Computed values

[HSE06 hybrid DFT] CsZnTlCl4 (No. 107): lowest optical phonon at the zone centre (negative if imaginary) = -34.79 cm⁻¹
[DFT (PBEsol)] La4S2TeSeH4 (C2/m), -1.5% biaxial strain in the (010) plane: lowest optical phonon at the zone centre (negative if imaginary) = 85.02 cm⁻¹, mean electronic relative permittivity = 8.721, long-wavelength refractive index (mean over directions) = 2.953
[DFT (PBEsol)] Ti5Te (C2/m): lowest optical phonon at the zone centre (negative if imaginary) = 109.5 cm⁻¹
[DFT (PBEsol)] FrNa2TaO4 (No. 121): lowest optical phonon at the zone centre (negative if imaginary) = 72.71 cm⁻¹, mean electronic relative permittivity = 3.036, long-wavelength refractive index (mean over directions) = 1.742, birefringence (extraordinary less ordinary index) = 0.009